First-principles data

Task: estimate the DFT (r2SCAN) result for recoil-free γ-ray resonance absorption by tin-119 in Sn4PtLa2 [Amm2, No. 38].
Answer: average isomer shift relative to CaSnO3 or SnO2 2.02 mm/s